Simulation summary

Ti2Cu (I4/mmm) (at 300 K) was studied in r2SCAN, where its phonon frequency at which cumulative κ_lat reaches 50% of the total equals 83 cm^-1 and its phonon frequency at which cumulative κ_lat reaches 90% of the total equals 222 cm^-1.